Computed values

According to BSE on r²SCAN, monoclinic RhSi4O8N2Br [P21/m, #11] (element: N) has a depth of the N K edge's first peak under the conduction band by the Bethe-Salpeter equation of 2.5 eV and a linear dichroism of the N K edge of 16.40 Mb.